Simulation summary

Formula; Symmetry; Case; Theory; Remark; Result
cubic Ge(SeO3)2; Pa-3, No. 205; Ga_Ge defect; r²SCAN with HSE06 band edges; -; "trap level E_t − E_v (-1/0) 1.17 eV; trap depth E_c − E_t (-1/0) 3.93 eV"
CuAlBr4; P-42c; Ti on Al's site; r²SCAN+rVV10 with HSE06 band edges; -; "trap level E_t − E_v (0/+1) 1.31 eV; trap depth E_c − E_t (0/+1) 2.67 eV; trap level E_t − E_v (-1/0) 2.96 eV; trap depth E_c − E_t (-1/0) 1.02 eV"
rhombohedral titanium ruthenium arsenide (Ti2Ru3As2); R3m, No. 160; O_As defect, on the 3a site, fractional coordinates 0, 0, 0.25; r²SCAN with HSE06 band edges; further charges may be stable; "trap level E_t − E_v (-1/0) 0.00 eV; trap depth E_c − E_t (-1/0) 0.89 eV; trap level E_t − E_v (-3/-1) 0.17 eV; trap depth E_c − E_t (-3/-1) 0.72 eV"
AgCdAlTe3; Cm; Te vacancy, site 2a at 0.5 0 0.26; DD-RSH-CAM; -; "trap level E_t − E_v (0/+2) 0.26 eV; trap depth E_c − E_t (0/+2) 1.39 eV; trap level E_t − E_v (-1/0) 1.19 eV; trap depth E_c − E_t (-1/0) 0.45 eV; trap level E_t − E_v (-2/-1) 1.48 eV; trap depth E_c − E_t (-2/-1) 0.17 eV"
MgSnP2; I-42d; Al on Sn's site; r²SCAN with HSE06 band edges; -; "trap level E_t − E_v (-1/0) 0.05 eV; trap depth E_c − E_t (-1/0) 2.04 eV"
monoclinic lutetium titanium oxide (Lu2Ti4O11); C2/c, No. 15; V_Ti defect, Wyckoff site 8f, x = 0.03, y = 0.48, z = 0.4; hybrid DFT (HSE06); -; "trap level E_t − E_v (0/+2) 1.36 eV; trap depth E_c − E_t (0/+2) 3.44 eV; trap level E_t − E_v (-1/0) 1.77 eV; trap depth E_c − E_t (-1/0) 3.04 eV; trap level E_t − E_v (-2/-1) 2.18 eV; trap depth E_c − E_t (-2/-1) 2.62 eV"
moganite (silica); -; Si_i defect; hybrid DFT (HSE06); -; "trap level E_t − E_v (-2/-1) 6.33 eV; trap depth E_c − E_t (-2/-1) 1.44 eV"
CaFe2O4-type magnesium aluminate; -; O_i defect; r²SCAN with HSE06 band edges; further charges may be stable; "trap level E_t − E_v (+1/+2) 0.25 eV; trap depth E_c − E_t (+1/+2) 6.89 eV; trap level E_t − E_v (0/+1) 0.46 eV; trap depth E_c − E_t (0/+1) 6.68 eV; trap level E_t − E_v (-2/0) 4.12 eV; trap depth E_c − E_t (-2/0) 3.01 eV"
Al2(CN2)3; R-3c; N on Al's site; r²SCAN with HSE06 band edges; -; "trap level E_t − E_v (-1/0) 2.02 eV; trap depth E_c − E_t (-1/0) 2.15 eV"
langasite-type Ca3Al3NbSi2O14; -; P_Si defect; hybrid DFT (HSE06); -; "trap level E_t − E_v (0/+1) 4.74 eV; trap depth E_c − E_t (0/+1) 0.85 eV; trap level E_t − E_v (-1/0) 5.40 eV; trap depth E_c − E_t (-1/0) 0.20 eV"
anti-bixbyite magnesium phosphide; -; Al_Mg defect; r²SCAN with HSE06 band edges; -; "trap level E_t − E_v (0/+1) 2.20 eV; trap depth E_c − E_t (0/+1) 0.04 eV"
alpha-PbO2-type tin dioxide; -; Nb_Sn defect; r²SCAN with HSE06 band edges; further charges may be stable; "trap level E_t − E_v (0/+1) 3.11 eV; trap depth E_c − E_t (0/+1) 0.02 eV"
orthorhombic TlVO(SO4)2; P2_12_12_1, No. 19; Tl_i defect; hybrid DFT (HSE06); further charges may be stable; "trap level E_t − E_v (0/+1) 1.67 eV; trap depth E_c − E_t (0/+1) 1.05 eV"
α-BaZn2As2; -; V_Zn defect, Wyckoff 4c, x = 0.1, y = 0.25, z = 0.05; r²SCAN with HSE06 band edges; -; "trap level E_t − E_v (-1/0) 0.01 eV; trap depth E_c − E_t (-1/0) 0.77 eV; trap level E_t − E_v (-2/-1) 0.04 eV; trap depth E_c − E_t (-2/-1) 0.74 eV"
alpha-NaFeO2-type SrHfN2; R-3m; Sr vacancy; r²SCAN with HSE06 band edges; -; "trap level E_t − E_v (-2/+4) 0.31 eV; trap depth E_c − E_t (-2/+4) 0.88 eV"
Sr3BiN; Pm-3m; Tb on Sr's site; r²SCAN+rVV10 with HSE06 band edges; 4f levels left out; "trap level E_t − E_v (0/+1) 0.92 eV; trap depth E_c − E_t (0/+1) 0.01 eV"
tetragonal ordered Cd0.5Zn0.5Se; P-4m2, No. 115; V_Se defect; DD-RSH-CAM; further charges may be stable; "trap level E_t − E_v (0/+2) 1.30 eV; trap depth E_c − E_t (0/+2) 1.08 eV"
rhombohedral PtO2N2; R-3m, No. 166; Cl_O defect; r²SCAN+rVV10 with HSE06 band edges; further charges may be stable; "trap level E_t − E_v (0/+1) 1.63 eV; trap depth E_c − E_t (0/+1) 1.72 eV"
beta-CdP2; P43212; N on P's site, site 8b at 0.02 0.02 0.63; hybrid DFT (HSE06); -; "trap level E_t − E_v (0/+1) 0.06 eV; trap depth E_c − E_t (0/+1) 2.09 eV"
cubic ordered ZnSe0.875S0.125; F-43m, No. 216; F_S defect; DD-RSH-CAM; -; "trap level E_t − E_v (-1/+1) 2.49 eV; trap depth E_c − E_t (-1/+1) 0.62 eV"
aluminum nitride; -; Zn_Al–Zn_Al pair; PBE0; -; "trap level E_t − E_v (0/+1) 0.64 eV; trap level E_t − E_v (-1/0) 1.10 eV; trap level E_t − E_v (-2/-1) 2.17 eV"
triclinic WSb2O6; P-1, No. 2; O_i defect; r²SCAN with HSE06 band edges; further charges may be stable; "trap level E_t − E_v (0/+2) 0.64 eV; trap depth E_c − E_t (0/+2) 1.80 eV; trap level E_t − E_v (-2/0) 1.99 eV"
Cu3Ga3SiSe8; P-4; Sm on Cu's site, site 1a at 0 0 0; r²SCAN with HSE06 band edges; "further charges may be stable; 4f levels left out"; "trap level E_t − E_v (0/+2) 1.56 eV; trap depth E_c − E_t (0/+2) 0.42 eV"
monoclinic ordered TiPtSn0.5Si0.5; Pm, No. 6; Ga_Si defect, on the 1a site, fractional coordinates 0.25, 0, 0.24; r²SCAN with HSE06 band edges; -; "trap level E_t − E_v (-1/0) 0.03 eV; trap depth E_c − E_t (-1/0) 1.41 eV"
black phosphorus (P); -; H_i defect; hybrid DFT (HSE06); further charges may be stable; trap level E_t − E_v (-1/+1) 0.39 eV
hexagonal lanthana; -; N_O–V_La pair; hybrid DFT (HSE06); -; "trap level E_t − E_v (+1/+2) 2.44 eV; trap depth E_c − E_t (+1/+2) 2.87 eV; trap level E_t − E_v (-4/-3) 3.05 eV; trap depth E_c − E_t (-4/-3) 2.25 eV"
monoclinic NaPbB5O9; P2_1/c, No. 14; Fe_Na defect; hybrid DFT (HSE06); -; "trap level E_t − E_v (-3/-2) 5.74 eV; trap depth E_c − E_t (-3/-2) 0.20 eV"
rhombohedral ordered LiTa0.125Nb0.875O3; R3, No. 146; Li_Ta defect; r²SCAN with HSE06 band edges; -; "trap level E_t − E_v (0/+1) 1.65 eV; trap depth E_c − E_t (0/+1) 3.38 eV; trap level E_t − E_v (-1/0) 1.78 eV; trap depth E_c − E_t (-1/0) 3.26 eV"
monoclinic gallium(III) oxide; -; Be_Ga–Li_Ga pair; DFT (r2SCAN); "the host may rearrange around Be_Ga–Li_Ga(+2); the host may rearrange around Be_Ga–Li_Ga(+1)"; trap level E_t − E_v (+1/+2) -0.38 eV
hexagonal germania; -; V_O–H_i pair; hybrid DFT (HSE06); -; "trap level E_t − E_v (-1/+1) 4.67 eV; trap depth E_c − E_t (-1/+1) 0.79 eV"
r-boron monosulfide; R-3m, No. 166; Br_S defect; r²SCAN+rVV10 with HSE06 band edges; -; "trap level E_t − E_v (0/+1) 1.73 eV; trap depth E_c − E_t (0/+1) 1.22 eV; trap level E_t − E_v (-2/0) 2.40 eV; trap depth E_c − E_t (-2/0) 0.56 eV"
orthorhombic dysprosium zinc sulfide (Dy2ZnS4); Pnma, No. 62; Dy_i defect; r²SCAN with HSE06 band edges; "further charges may be stable; 4f levels left out"; "trap level E_t − E_v (+2/+3) 2.12 eV; trap depth E_c − E_t (+2/+3) 1.21 eV; trap level E_t − E_v (+1/+2) 2.56 eV; trap depth E_c − E_t (+1/+2) 0.76 eV"